Computed values

Compound	Symmetry	Method	Result
Sc$_{2}$HgLi$_{2}$Te$_{5}$	R3m, #160	r²SCAN+rVV10	formation energy ΔE$_{cp}$ relative to the most competing phases 39 meV atom⁻¹
LiSn$_{3}$	Pm$\bar{3}$m, cubic	anisotropic Eliashberg theory in PBEsol	T$_{c}$ (aniso. Eliashberg) 6.0 K